DFT (r2SCAN) predicts that Mn4UP2 (P42/mnm) has a volume of the conventional unit cell (14 atoms) of 210.7 Å³ and a volume per atom of 15.05 Å³.
SevenNet-l3i5+D3(BJ) (machine-learned potential) predicts that Ca2SrBaSi2 (Pmn21) has a volume of the conventional unit cell of 365.8 Å³ and a number of formula units Z of 2.
r2SCAN+U gives Ba2VO3F (Pmmn) a volume of the conventional unit cell of 222.3 Å³ and a number of atoms in the cell of 14.
DFT (r2SCAN) predicts that RhCoW2 (P1) has a volume of the conventional unit cell (Z = 1) of 55.25 Å³.
hybrid DFT (HSE06) gives SrNb2O4 (Pbcm) a volume of the conventional unit cell (28 atoms) of 370.7 Å³.
DFT (r2SCAN) gives Ti2AgPtGa2 (P-6m2) a volume of the conventional unit cell (Z = 1) of 94.09 Å³.
DFT (r2SCAN) predicts that BaNa4O3 (P-31m) has a volume of the conventional unit cell of 253.8 Å³ and a number of atoms in the cell of 16.
DFT (r2SCAN) gives Ta2Ca4O9 (P63/m) a volume of the conventional unit cell (30 atoms) of 416.0 Å³.
DFT (r2SCAN) gives AgRuV2 (P4/mmm) a volume of the conventional unit cell (12 atoms) of 172.0 Å³ and a volume per atom of 14.33 Å³.
MACE-MPA-0+D3(BJ) (machine-learned potential) gives PdSe2Br6 (P-1) a volume of the conventional unit cell of 283.0 Å³ and a number of formula units Z of 1.
DFT-PBE gives cubic Laves phase Ir2Gd a volume of the conventional unit cell of 440.9 Å³, a number of formula units Z of 8 and a volume per atom of 18.37 Å³.
r2SCAN+U gives MnZrO3 (Pnma) a volume of the conventional unit cell of 238.8 Å³ and a number of formula units Z of 4.
MACE-MPA-0 (machine-learned potential) predicts that Y5LiS8 (I-4) has a volume of the conventional unit cell (28 atoms) of 577.3 Å³.
r2SCAN+rVV10 gives PdCs2I5Br (Fmm2) a volume of the conventional unit cell of 1404 Å³ and a number of formula units Z of 4.
DFT (r2SCAN) gives Ta3LiO8 (C2/c) a volume of the conventional unit cell of 550.1 Å³ and a number of formula units Z of 4.
DFT (r2SCAN) predicts that Ni5Ge3 (R-3m) has a volume of the conventional unit cell (hexagonal axes, Z = 3) of 314.6 Å³ and a volume per atom of 13.11 Å³.